Li6UO6 (R-3) | r2SCAN | unit cell volume (hexagonal axes): 445.8 Å³ | number of formula units Z: 3
HfIr (P4/mmm) | HSE06 | unit cell volume (Z = 1): 34.13 Å³ | volume per atom: 17.06 Å³
W<sub>2</sub>NbSb (P4<sub>2</sub>/mmc) | SOGGA11 | unit cell volume: 139.7 Å³ | number of atoms in the cell: 8
InAl3P4 (Amm2) | r2SCAN | unit cell volume (16 atoms): 346.9 Å³